Computed values

Within r²SCAN+U+rVV10, Ni4MnRe2As4TeO26 (P3, #143) (remark: the magnetic order is undecided) is found to have a total spin moment of 1.00 μB per formula unit. BaZrSe2S (Pnma) was studied in r²SCAN+rVV10, where its magnetic moment equals 0.00 μB per formula unit. Within r²SCAN+rVV10, NaCl-type CdTe is found to have a magnetic moment of 0.00 μB per formula unit. HgZnTe2 (P-4m2, #115) was studied in DFT (r2SCAN), where its net magnetic moment equals 0.00 μB/formula unit. AgCrZrS4 (Imma, #74) was studied in DFT (r2SCAN), where its net magnetic moment equals 0.00 μB/formula unit. tetragonal MoO2 was studied in DFT-PBE, where its net magnetic moment equals 2.00 μB per formula unit. Within PBEsol+U, Ba2CuSi2O7 (P-421m, #113) (remark: other calculations of this phase find no net moment) is found to have a total magnetic moment per formula unit of 1.00 μB. MgPtO2(OH)2 (C2/c, #15) was studied in DFT (r2SCAN), where its net magnetic moment equals 0.00 μB per formula unit. Y3AlO6 (Cmc21) was studied in hybrid DFT (HSE06), where its net magnetic moment per formula unit equals 0.00 μB. Ti5SnSi2 (I4/mcm, #140) was studied in DFT (r2SCAN), where its total magnetic moment per formula unit equals 0.00 μB. Within DFT (r2SCAN), Ti2WMo2Mn6In (Immm) is found to have a magnetic moment of 11.38 μB per formula unit. Within r²SCAN+rVV10, FrRb2PtO2 (Pnnm, #58) is found to have a total magnetic moment of 0.00 μB/formula unit.